Q: What does r2SCAN+rVV10 shifted to the HSE06 gap give for C₂₄H₁₂Cl₄O₈S₈ (C2/m)?
A: The computed absorption onset energy minus bandgap is 0.07 eV and the ideal solar cell efficiency for a 0.5 μm thick absorber with direct absorption only is 21.1 %.

Q: What does r2SCAN+rVV10 shifted to the HSE06 gap give for C₂₄H₁₆Cu₄N₃₀ (P1̄)?
A: The computed absorption onset energy minus bandgap is 0.10 eV, the direct optical absorption onset E_onset at 10 μm⁻¹ is 2.73 eV, the optical absorption coefficient for vertical transitions at a wavelength of 589 nm is 1.4 per μm and the ideal solar cell efficiency for a 0.5 μm thick absorber with direct absorption only is 19.4 %.

Q: What does r2SCAN shifted to the HSE06 gap give for MnV₄S₈ (P6₃/mmc)?
A: The computed absorption onset energy minus bandgap is 0.16 eV, the direct optical absorption onset E_onset at 10 μm⁻¹ is 1.12 eV, the optical absorption coefficient for vertical transitions at a wavelength of 589 nm is 22 per μm and the ideal solar cell efficiency for a 0.5 μm thick absorber with direct absorption only is 25.7 %.

Q: What does r2SCAN shifted to the HSE06 gap give for BiRhO₃ (C2/m)?
A: The computed absorption onset energy minus bandgap is 0.69 eV, the direct optical absorption onset E_onset at 10 μm⁻¹ is 2.37 eV, the optical absorption coefficient for vertical transitions at a wavelength of 589 nm is 0.00 per μm and the ideal solar cell efficiency for a 0.5 μm thick absorber with direct absorption only is 10.8 %.

Q: What does r2SCAN shifted to the HSE06 gap + spin-orbit coupling give for Ag₂PbSeS (I4cm)?
A: The computed absorption onset energy minus bandgap is 0.34 eV, the direct optical absorption onset E_onset at 10 μm⁻¹ is 1.53 eV, the optical absorption coefficient for vertical transitions at a wavelength of 589 nm is 28 per μm and the ideal solar cell efficiency for a 0.5 μm thick absorber with direct absorption only is 11.4 %.

Task: estimate the r2SCAN+rVV10 shifted to the HSE06 gap result for KTl3U2Te6 (C2/m).
Answer: computed absorption onset energy minus bandgap 0.19 eV, direct optical absorption onset E_onset at 10 μm⁻¹ 1.86 eV, optical absorption coefficient for vertical transitions at a wavelength of 589 nm 20 per μm and ideal solar cell efficiency for a 0.5 μm thick absorber with direct absorption only 27.0 %

Task: estimate the r2SCAN+rVV10 shifted to the HSE06 gap result for Cs₃Y₃NpSe₈ (R3̄m).
Answer: computed absorption onset energy minus bandgap 0.30 eV, direct optical absorption onset E_onset at 10 μm⁻¹ 3.33 eV, optical absorption coefficient for vertical transitions at a wavelength of 589 nm 0.00 per μm and ideal solar cell efficiency for a 0.5 μm thick absorber with direct absorption only 10.5 %

Task: estimate the r2SCAN shifted to the HSE06 gap result for Sr₃Zn₂O₄Cl₂ (I4/mmm).
Answer: computed absorption onset energy minus bandgap 1.80 eV, direct optical absorption onset E_onset at 10 μm⁻¹ 4.66 eV, optical absorption coefficient for vertical transitions at a wavelength of 589 nm 0.00 per μm and ideal solar cell efficiency for a 0.5 μm thick absorber with direct absorption only 0.5 %

Task: estimate the r2SCAN+rVV10 shifted to the HSE06 gap result for K2Ag2ZrSe4 (C222).
Answer: computed absorption onset energy minus bandgap 0.43 eV, direct optical absorption onset E_onset at 10 μm⁻¹ 3.30 eV, optical absorption coefficient for vertical transitions at a wavelength of 589 nm 0.00 per μm and ideal solar cell efficiency for a 0.5 μm thick absorber with direct absorption only 6.1 %

Q: What does r2SCAN+rVV10 shifted to the HSE06 gap give for W₂TeSe₃ (P3m1)?
A: The computed absorption onset energy minus bandgap is 0.51 eV, the direct optical absorption onset E_onset at 10 μm⁻¹ is 2.03 eV, the optical absorption coefficient for vertical transitions at a wavelength of 589 nm is 16 per μm and the ideal solar cell efficiency for a 0.5 μm thick absorber with direct absorption only is 20.8 %.

Task: estimate the r2SCAN shifted to the HSE06 gap result for Rb₂SrRu₂O₇ (I4/mmm).
Answer: computed absorption onset energy minus bandgap 0.02 eV, direct optical absorption onset E_onset at 10 μm⁻¹ 2.67 eV, optical absorption coefficient for vertical transitions at a wavelength of 589 nm 3.7 per μm and ideal solar cell efficiency for a 0.5 μm thick absorber with direct absorption only 22.9 %

Task: estimate the r2SCAN+U+rVV10 shifted to the HSE06 gap result for In₂GaCrBr₆ (R3̄).
Answer: computed absorption onset energy minus bandgap 0.05 eV, direct optical absorption onset E_onset at 10 μm⁻¹ 1.78 eV, optical absorption coefficient for vertical transitions at a wavelength of 589 nm 29 per μm and ideal solar cell efficiency for a 0.5 μm thick absorber with direct absorption only 29.3 %

Q: What does r2SCAN+rVV10 shifted to the HSE06 gap give for La₄PtBr₅ (P1̄)?
A: The computed absorption onset energy minus bandgap is 0.03 eV, the direct optical absorption onset E_onset at 10 μm⁻¹ is 0.49 eV, the optical absorption coefficient for vertical transitions at a wavelength of 589 nm is 31 per μm and the ideal solar cell efficiency for a 0.5 μm thick absorber with direct absorption only is 9.5 %.

Task: estimate the r2SCAN+rVV10 shifted to the HSE06 gap result for Rb₂NaAlP₂ (Ibam).
Answer: computed absorption onset energy minus bandgap 0.33 eV, direct optical absorption onset E_onset at 10 μm⁻¹ 2.98 eV, optical absorption coefficient for vertical transitions at a wavelength of 589 nm 0.00 per μm and ideal solar cell efficiency for a 0.5 μm thick absorber with direct absorption only 8.3 %

Task: estimate the r2SCAN+rVV10 shifted to the HSE06 gap result for Sr2OTe (Cmcm).
Answer: computed absorption onset energy minus bandgap 0.50 eV, direct optical absorption onset E_onset at 10 μm⁻¹ 3.81 eV, optical absorption coefficient for vertical transitions at a wavelength of 589 nm 0.00 per μm and ideal solar cell efficiency for a 0.5 μm thick absorber with direct absorption only 5.1 %

Q: What does r2SCAN+rVV10 shifted to the HSE06 gap give for RbLaPo2 (R-3m)?
A: The computed absorption onset energy minus bandgap is 0.63 eV, the direct optical absorption onset E_onset at 10 μm⁻¹ is 2.68 eV, the optical absorption coefficient for vertical transitions at a wavelength of 589 nm is 0.00 per μm and the ideal solar cell efficiency for a 0.5 μm thick absorber with direct absorption only is 8.0 %.

Q: What does r2SCAN+rVV10 shifted to the HSE06 gap give for Li₃PrPm₂Te₆ (C2/m) (remark: 4f levels left out)?
A: The computed absorption onset energy minus bandgap is 1.22 eV, the direct optical absorption onset E_onset at 10 μm⁻¹ is 2.60 eV, the optical absorption coefficient for vertical transitions at a wavelength of 589 nm is 0.0061 per μm and the ideal solar cell efficiency for a 0.5 μm thick absorber with direct absorption only is 5.3 %.

Task: estimate the r2SCAN+rVV10 shifted to the HSE06 gap result for Cs₂Pb₂Te₂Se (C2/m).
Answer: computed absorption onset energy minus bandgap 0.51 eV, direct optical absorption onset E_onset at 10 μm⁻¹ 2.04 eV, optical absorption coefficient for vertical transitions at a wavelength of 589 nm 11 per μm and ideal solar cell efficiency for a 0.5 μm thick absorber with direct absorption only 18.1 %

Q: What does r2SCAN+rVV10 shifted to the HSE06 gap give for SrAuScTe3 (Pnma)?
A: The computed absorption onset energy minus bandgap is 0.17 eV, the direct optical absorption onset E_onset at 10 μm⁻¹ is 2.10 eV, the optical absorption coefficient for vertical transitions at a wavelength of 589 nm is 10 per μm and the ideal solar cell efficiency for a 0.5 μm thick absorber with direct absorption only is 24.0 %.

Q: What does r2SCAN+U shifted to the HSE06 gap give for FeGe₂O₄ (P4₁22)?
A: The computed absorption onset energy minus bandgap is 0.47 eV, the direct optical absorption onset E_onset at 10 μm⁻¹ is 3.30 eV, the optical absorption coefficient for vertical transitions at a wavelength of 589 nm is 0.00 per μm and the ideal solar cell efficiency for a 0.5 μm thick absorber with direct absorption only is 4.4 %.

Task: estimate the r2SCAN shifted to the HSE06 gap result for Cs₂Ni₂PaS₄ (C2/m).
Answer: computed absorption onset energy minus bandgap 0.01 eV, direct optical absorption onset E_onset at 10 μm⁻¹ 0.92 eV, optical absorption coefficient for vertical transitions at a wavelength of 589 nm 22 per μm and ideal solar cell efficiency for a 0.5 μm thick absorber with direct absorption only 28.6 %

Task: estimate the r2SCAN+U+rVV10 shifted to the HSE06 gap result for EuFe₂Br₈ (C2/m).
Answer: computed absorption onset energy minus bandgap 0.00 eV, direct optical absorption onset E_onset at 10 μm⁻¹ 1.25 eV and ideal solar cell efficiency for a 0.5 μm thick absorber with direct absorption only 26.2 %

Q: What does r2SCAN shifted to the HSE06 gap give for Yb₂HfH₈ (Imm2)?
A: The computed absorption onset energy minus bandgap is 0.41 eV, the direct optical absorption onset E_onset at 10 μm⁻¹ is 1.60 eV, the optical absorption coefficient for vertical transitions at a wavelength of 589 nm is 53 per μm and the ideal solar cell efficiency for a 0.5 μm thick absorber with direct absorption only is 20.7 %.

Task: estimate the r2SCAN+rVV10 shifted to the HSE06 gap result for SrBi₂Se₄ (R3̄m).
Answer: computed absorption onset energy minus bandgap 0.49 eV, direct optical absorption onset E_onset at 10 μm⁻¹ 2.32 eV, optical absorption coefficient for vertical transitions at a wavelength of 589 nm 3.7 per μm and ideal solar cell efficiency for a 0.5 μm thick absorber with direct absorption only 21.6 %